Simulation summary

Task: estimate the r2SCAN meta-GGA result for Bi2(SeO3)2(SeO4) (space group C2/c).
Answer: frequency of the highest polar LO mode 914 cm⁻¹

Q: What does vdW-DF-cx give for Pb substituting for W (site 2 of 2) in monoclinic WO3 (space group P21/c) (1 in 8) (remark: doubtful: it includes the strain energy of another functional's geometry)?
A: The substitutional energy is 9.93 eV.

Task: estimate the r2SCAN meta-GGA result for Pb4ZrTi3O12 (space group I4mm).
Answer: Pb root mean square displacement (1D RMSD) at 0 K 0.036 Å, Zr root mean square displacement (1D RMSD) at 0 K 0.033 Å, Ti root mean square displacement (1D RMSD) at 0 K 0.040 Å and O root mean square displacement (1D RMSD) at 0 K 0.061 Å

Task: estimate the r2SCAN meta-GGA result for YFeC (space group P4$_{2}$/mmc) (remark: metallic, and in good metals electrons carry most of the heat).
Answer: B/G ratio 1.88, longitudinal acoustic velocity 6.10 km s⁻¹, transverse wave speed c$_{T}$ 3.40 km s⁻¹, mean sound velocity v$_{m}$ 3.79 km s⁻¹, θ$_{D}$ 448 K and κ$_{min}$ 1.1 W m⁻¹ K⁻¹

Q: What does r2SCAN meta-GGA give for Ca$_{2}$ZrPd$_{9}$ (space group P4/mmm)?
A: The mean atoms-in-molecules (AIM) basin volume for Ca is 11.4 Å3, the mean atoms-in-molecules (AIM) basin volume for Zr is 12.4 Å3 and the mean atoms-in-molecules (AIM) basin volume for Pd is 18.4 Å3.

Task: estimate the r²SCAN+U and HSE06 result for grattarolaite (Fe$_{3}$O$_{3}$(PO$_{4}$)).
Answer: longitudinal e$_{max}$ 0.84 C m⁻², piezoelectric coefficient d$_{33}$ maximized over crystal orientation 5.9 pC/N, max. shear d coefficient 10.8 pC/N, abs(d$_{h}$) 3.2 pC/N, maximum longitudinal piezoelectric voltage coefficient 55.6 mV m/N and largest electromechanical coupling k_t² 2.8 %

Task: estimate the HSE06 hybrid DFT result for Ba2Bi2O2TeS2 (space group C2/m).
Answer: mean bond length at the S site for 2-fold coordination 2.769 Å and mean bond length at the Te site for 2-fold coordination 3.196 Å

Q: What does r²SCAN+rVV10 give for Rb$_{3}$NaNp$_{3}$S$_{8}$ (space group R-3m)?
A: The Np spin moment magnitude (with SOC) is 2.76 μB.

Q: What does r2SCAN meta-GGA give for NaAgZnF4 (space group Imma)?
A: The average QTAIM charge of Na is 0.90 e, the average QTAIM charge of Ag is 0.75 e, the average QTAIM charge of Zn is 1.50 e and the average QTAIM charge of F is -0.79 e.

Q: What does r²SCAN+rVV10 give for Ti$_{3}$P$_{2}$S$_{8}$ (space group P-3m1)?
A: The mean atoms-in-molecules (AIM) basin volume for Ti is 9.3 Å3, the mean atoms-in-molecules (AIM) basin volume for P is 19.7 Å3 and the mean atoms-in-molecules (AIM) basin volume for S is 28.0 Å3.

Q: What does perturbation theory (r²SCAN) give for MgCdSn$_{2}$As$_{4}$ (space group I-4)?
A: The electronic relative permittivity ε$_{el}$ provided to AMSET is 11.5.

Q: What does r²SCAN+U give for Bi5FeTi3O15 (space group Cm)?
A: The spacing between the uppermost valence band and the next one of like spin is 0.38 eV.

Q: What does PBEsol+DMFT give for NbAu$_{2}$ (space group Immm)?
A: The largest persistent d-electron local moment in the paramagnet is 0.172 μB, the maximum instantaneous local moment of a d shell is 1.777 μB and the quasi-particle mass in units of the bare band mass is 1.140.

Q: What does PBE0 give for C on Si's site next to interstitial O in beta-Si3N4 (space group P63/m) (remark: some electrons of C_Si–O_i(-6) may be the host's own; C_Si–O_i(-6) may not be converged; C_Si–O_i can rearrange into a lower defect; C_Si(-4) can rearrange into a lower defect; some electrons of C_Si(-4) may be the host's own; C_Si(-4) may not be converged; the host may rearrange around O_i(-2))?
A: The binding energy E$_{b}$ (energy cost of separating the pair) for C$_{Si}$ (q = -4) + O$_{i}$ (q = -2) ⇌ (C$_{Si}$-O$_{i}$) (q = -6) is -1.64 eV.

Task: estimate the r²SCAN+rVV10 result for Y$_{6}$Bi$_{3}$SbSe$_{2}$ (space group C2/m).
Answer: (ρλ)_max (worst transport axis) 30.0 ×10⁻¹⁶ Ω m²

Task: estimate the r²SCAN+rVV10 with HSE06 band edges result for Fm-3m MnSe(100) on Fd-3m Ge(100).
Answer: VBO (MnSe relative to Ge) -1.10 eV and CBO (MnSe relative to Ge) 0.43 eV